## cobalt digermanide [I4/mcm, no. 140]
SG4 results
volume of the unit cell (12 atoms): 161.8 Å³

## Cd2CrAl3O8 [R-3m, no. 166]
PBEsol results
volume of the unit cell (hexagonal axes): 450.1 Å³
number of atoms in the cell: 42
volume per atom: 10.72 Å³

## BaSrAu2S2F2 [P4mm]
vdW-DF2 results
volume of the unit cell: 175.1 Å³
number of formula units Z: 1

## Rb3VNF5 [I4/m]
r2SCAN+U results
volume of the unit cell: 774.8 Å³
number of formula units Z: 4